DFT (PBEsol) predicts that ZrCo4P2 [P42/mnm] (remark: the magnetic order is undecided) has a net magnetic moment per f.u. of 0.87 μB.

DFT (r2SCAN) gives KCu2TaS4 [Ama2] a net magnetic moment per f.u. of 0.00 μB.

DFT (r2SCAN) predicts that Na6Li2Ti7O18 [C222_1] has a net magnetic moment per f.u. of 0.00 μB.

hybrid DFT (HSE06) gives KCd3InTe5 [P2_13] a net magnetic moment per f.u. of 0.00 μB.

DFT (r2SCAN) predicts that NaBaGdWO6 [F-43m] has a net magnetic moment per f.u. of 7.0 μB.

DFT (r2SCAN) predicts that Sr2RuO5 [C2/c] has a net magnetic moment per f.u. of 0.00 μB.

DFT (r2SCAN) predicts that Na2PbP4O12 [I4/mcm] has a net magnetic moment per f.u. of 0.00 μB.

r2SCAN+U gives Li5CuO3 [P3m1] a net magnetic moment per f.u. of 0.00 μB.

DFT (PBEsol) predicts that Co3NiGe2 [Pm] (remark: another spin order may be lower) has a net magnetic moment per f.u. of 1.56 μB.

DFT (r2SCAN) gives K3V2SbO6 [C2/m] a net magnetic moment per f.u. of 0.00 μB.

r2SCAN+rVV10 predicts that ZnSnWSe5 [P1] has a net magnetic moment per f.u. of 0.00 μB.

DFT (r2SCAN) gives alpha-aluminium oxide hydroxide a net magnetic moment per f.u. of 0.00 μB.